Simulation summary

K2Na4RaBa2O6 [P-3m1, no. 164] by r2SCAN+rVV10 -> E_form -1.87 eV per atom
TeCl4 [C2/c, no. 15] by PET-OMATPES (a learned potential that was trained on r2SCAN), at its own relaxed structure and not DFT's -> E_form -0.74 eV per atom [expt.: formation enthalpy -326.4 kJ/mol (298 K)]
Bi3O3S [R-3] by r2SCAN -> E_form -0.93 eV per atom
Ca2SnI6 [R-3m, no. 166] by LDA (remark: doubtful: it includes the strain energy of another functional's geometry) -> E_form -1.75 eV per atom